r²SCAN+U predicts that orthorhombic Mg14ZnMnO16 (Pmmm) (at 600 K) has a lattice contribution to the thermal conductivity of 12 W/(m·K), an isotopically pure lattice thermal conductivity of 12 W/(m·K), a κ_lat (grain size 100 nm) of 6.7 W/(m·K), a lattice thermal diffusivity of 2.9 mm²/s, an isochoric heat capacity Cv of 4.07 MJ/(m³ K) and a specific-heat-weighted anharmonic phonon linewidth in percent of frequency of 2.7.